First-principles data

Within GAM, Fr2AgBiBr2Cl4 in I4/mmm, no. 139 is found to have a mean electronic dielectric constant ε∞ of 4.008 and a static refractive index n(0) averaged over directions of 2.002.

AgAlSiTe4 in I-4 was studied in r2SCAN+D4, where its mean electronic dielectric constant ε∞ equals 8.581 and its static refractive index n(0) averaged over directions equals 2.929.

Within GAM, Sr2GeSe4 in Ama2 (-2.25% biaxial strain in the (001) plane) is found to have a mean electronic dielectric constant ε∞ of 5.888 and a static refractive index n(0) averaged over directions of 2.427.

gold(III) phosphate in I-4, no. 82 was studied in HLE16, where its mean electronic dielectric constant ε∞ equals 5.690 and its static refractive index n(0) averaged over directions equals 2.385.

Within GGA-PBEsol, AlVO4 in Cmcm is found to have a mean electronic dielectric constant ε∞ of 4.122 and a static refractive index n(0) averaged over directions of 2.030.

AgCu2PS4 in Pmn21, no. 31 (+0.8% equibiaxial strain in (001)) was studied in GGA-PBEsol (remark: doubtful), where its mean electronic dielectric constant ε∞ equals 9.371 and its static refractive index n(0) averaged over directions equals 3.061.

Within LDA, Sr4PBiO in I4mm (remark: doubtful: the k-mesh, or the interpolation on it, may be too coarse) is found to have a mean electronic dielectric constant ε∞ of 9.443.

NaInCl4 in I-4 was studied in r²SCAN, where its mean electronic dielectric constant ε∞ equals 2.345, its static refractive index n(0) averaged over directions equals 1.531 and its extraordinary minus ordinary refractive index equals -0.019.